First-principles data

Hf3Ti2Pt3 (P63/mcm, hexagonal) by r²SCAN => field gradient Vzz (Ti) 2.73 ×10²¹ V/m², field gradient's asymmetry (Ti) 0.00
CrSb3Se6S2 (C2/m, monoclinic) by mBEEF (remark: doubtful: it includes the strain energy of another functional's geometry) => energy of formation -0.26 eV per atom
Ag2GeTe3 (Cc), holes by r²SCAN + spin-orbit coupling (remark: The undoped crystal's own electrons and holes change the coefficient by 10 μV/K or more up to 10¹⁹ per cm³ at 300 K, up to 10¹⁹ at 600 K and up to 10²⁰ at 900 K, and the second set's often at heavier doping and lower temperature too. Those values, of which some even have their sign reversed, hang on the gap, and on giving electrons and holes the same relaxation time. r2SCAN usually makes a gap too narrow. HSE06 gives these bands a gap of 0.27 eV) => Seebeck coefficient at 600 K (doping 1e+18 per cm³) -37 μV/K, Seebeck coefficient at 600 K (doping 1e+19 per cm³) 84 μV/K, Seebeck coefficient at 600 K (doping 1e+20 per cm³) 180 μV/K, Seebeck coefficient at 600 K (doping 1e+21 per cm³) 67 μV/K
NaCaVO4 (Cmcm) by r²SCAN => density 3.05 g/cm³, energy above competing phases 13 meV/atom, cohesive energy 5.59 eV/atom
SrPdGa (P21/c) by r²SCAN => field gradient Vzz (Sr) -2.32 ×10²¹ V/m², field gradient's asymmetry (Sr) 0.87, quadrupole coupling size (Sr) 17.1 MHz, highest NQR line (Sr) 2.67 MHz, field gradient Vzz (Pd) 7.32 ×10²¹ V/m², field gradient's asymmetry (Pd) 0.84
SrMgSbF (P4/nmm), C on Sb's site by HSE06 => transition level above valence band (0/-1) 0.99 eV, transition level below conduction band (0/-1) 0.70 eV
Ti4GeC2Sb (P-6m2, hexagonal) by HSE03 => calculated band gap 0.00 eV
LaPdMnGe2 (F222, orthorhombic) by HSE06 => net moment 0.88 μB per atom
Ba2In2Sn5 (P4/mmm, tetragonal) by r²SCAN => unscreened plasma energy of free electrons 5.21 eV, least unscreened plasma energy over polarisations 4.04 eV, lowest plasmon 11.33 eV, plasmonic quality −ε1/ε2 at 633 nm 0.82, sunlight absorbed by an opaque piece 29 %, daylight through a 10 nm film 24 %
Rb2B2S5 (Pnma) by r²SCAN+rVV10 => field gradient Vzz (Rb) -3.97 ×10²¹ V/m², field gradient's asymmetry (Rb) 0.35, quadrupole coupling size (Rb) 12.8 MHz, highest NQR line (Rb) 6.53 MHz
Fe7Ti5O18 (P1, triclinic) by r²SCAN+U => bulk over shear modulus 2.67, longitudinal sound speed 7.67 km/s, transverse sound speed 3.83 km/s, mean sound speed 4.30 km/s, Debye temperature 584 K, minimum lattice thermal conductivity 1.8 W/(m K)
Sr2CaPbSe4 (P2/m) by r²SCAN shifted to the HSE06 gap + spin-orbit coupling => refractive index at 589 nm (along a) 2.72, refractive index at 589 nm (perpendicular to the ab plane) 2.77, refractive index at 589 nm (along b) 2.80